DFT results

- Ca2PtZn4Ga3 (space group P-4m2): r2SCAN Im ε_inter at ħω = 3 eV 9.0, Im ε_inter at ħω = 5 eV 6.0